InAl$_3$PAs$_3$ (space group #25)
functional: HSE06
volume of the unit cell: 187.8 Å³
number of atoms in the cell: 8
volume per atom: 23.47 Å³

ordered Ga$_{0.2}$Al$_{0.8}$As (space group #160)
functional: MACE-MPA-0 (machine-learned potential)
conventional cell volume (hexagonal axes, 30 atoms): 703.0 Å³

Y$_2$Zn$_2$Te (space group #187)
functional: r²SCAN+rVV10
conventional cell volume: 120.3 Å³
number of formula units Z: 1

Zr$_2$TiRh (space group #123)
functional: PET-OMat-S (machine-learned potential)
cell volume: 75.74 Å³
number of atoms in the cell: 4